Calculated properties

Formula; Space group; Case; Functional; Result
Sc2WO6; Pbcn; F at an interstitial site; r2SCAN, against HSE06's band edges; "defect's donor level, below the conduction-band bottom 2.48 eV; defect's acceptor level, above the valence-band top 1.90 eV; defect's deepest level, from the nearer band edge 1.90 eV"
Li2BaSe2; P-3m1; H at an interstitial site; r2SCAN, against HSE06's band edges; "defect's donor level, below the conduction-band bottom 1.75 eV; defect's acceptor level, above the valence-band top 1.65 eV; defect's deepest level, from the nearer band edge 1.65 eV; formation energy of interstitial H⁺ at the valence-band top 0.22 eV"
Ag2CdSnS4; Pm; N at an interstitial site; r2SCAN+rVV10, against HSE06's band edges; "defect's donor level, below the conduction-band bottom 0.26 eV; defect's deepest level, from the nearer band edge 0.16 eV"